Calculated properties

At the DFT (r2SCAN) level, ThAuPo (space group P4/nmm) shows a total magnetic moment per formula unit of 0.00 μB.

According to DFT (r2SCAN), NbO<sub>4</sub>Zr (space group P-1, no. 2) has a total magnetic moment per formula unit of 0.00 μB.

According to r2SCAN+rVV10, Br<sub>3</sub>CaK (space group Cmcm, no. 63) has a total magnetic moment per formula unit of 0.00 μB.

According to DFT (r2SCAN), Au<sub>2</sub>BaSb<sub>2</sub> (space group P2<sub>1</sub>/m, no. 11) has a total magnetic moment per formula unit of 0.00 μB.

According to DFT (PBE), fluorite-type F<sub>2</sub>Yb has a total magnetic moment per formula unit of 0.00 μB.

According to DFT (PBE), Cs<sub>2</sub>EuMg<sub>2</sub>Te<sub>4</sub> (space group Ibam, no. 72) has a total magnetic moment per formula unit of 7.00 μB.

According to hybrid DFT (HSE06), F<sub>7</sub>InRbTl<sub>3</sub> (space group P1, no. 1) has a total magnetic moment per formula unit of 0.00 μB.

According to DFT (r2SCAN), Fe<sub>2</sub>Ga<sub>2</sub>S<sub>5</sub> (space group P-3m1, no. 164) (remark: not the ground state) has a total magnetic moment per formula unit of 8.00 μB.